First-principles data

With PBEsol, we obtain for face-centered cubic Re a unit-cell volume (4 atoms) of 58.42 Å³.
With r²SCAN, we obtain for intermetallic CaYSn2 (Pmc2_1, #26) a unit-cell volume (8 atoms) of 229.0 Å³ and a volume per atom of 28.63 Å³.
With r2SCAN+rVV10, we obtain for the indium telluride In2Te3 (Imm2, #44) a unit-cell volume (Z = 2) of 360.3 Å³.
Calculations on TaRb3Te2Se2 (Fmm2, #42) with r2SCAN+rVV10 yield a unit-cell volume (Z = 4) of 1244 Å³.
With r2SCAN+D4, we obtain for intermetallic LaCdZnAl2 (I-4m2, #119) a unit-cell volume of 213.8 Å³, a number of atoms in the cell of 10 and a volume per atom of 21.38 Å³.
Calculations on GeP (C2/m, #12) with SevenNet-l3i5+D3(BJ) (machine-learned potential) yield a unit-cell volume of 454.2 Å³, a number of atoms in the cell of 24 and a volume per atom of 18.93 Å³.
With r²SCAN, we obtain for the silver niobium sulfide Ag3NbS4 (P-43m, #215) a unit-cell volume of 188.2 Å³ and a number of atoms in the cell of 8.
With MACE-MPA-0 (machine-learned potential), we obtain for intermetallic RhNiAl2 (P4/mmm, #123) a unit-cell volume (4 atoms) of 51.22 Å³.
With MACE-MPA-0 (machine-learned potential), we obtain for melilite-type La2Si3N4O3 a unit-cell volume of 313.8 Å³ and a number of formula units Z of 2.
Calculations on intermetallic Y3Ni2Ga2 (Pbcm, #57) with r²SCAN yield a unit-cell volume (28 atoms) of 556.4 Å³.
Calculations on Cu4In3Sn (Pmm2) with PBE yield a unit-cell volume (8 atoms) of 146.4 Å³ and a volume per atom of 18.30 Å³.
With r2SCAN+rVV10, we obtain for SnAt2 (P6_3mc, #186) a unit-cell volume of 257.0 Å³ and a number of formula units Z of 2.